Rb2InTe2 (rubidium indium telluride) (space group P2_1/c)
functional: r2SCAN+rVV10
maximum acousto-optical figure of merit n⁶p²/(ρv³) for longitudinal sound waves: 153.00 10⁻¹⁵ s³/kg
largest Brillouin scattering figure of merit n⁷p²/ρv: 1223.4 10⁻⁹ m² s/kg
orientation-averaged dn/dp: 32.65 10⁻³ per GPa